Simulation summary

formula & space group & case & functional & remark & result \\
\hline
rutile TiO2 & - & aluminum dopant on a titanium site adjacent to a vacancy on the oxygen sublattice (Al_Ti–V_O) & HSE06 & sensitive to the host's soft mode & μ_spin(q = +2) 1 μB; μ_spin(q = +1) 0 μB; μ_spin(q = 0) 1 μB \\
F4 Na1 V1 & #14 & - & r2SCAN+U & - & mean Na on-site force constant 55 N/m; mean V on-site force constant 410 N/m; mean F on-site force constant 128 N/m \\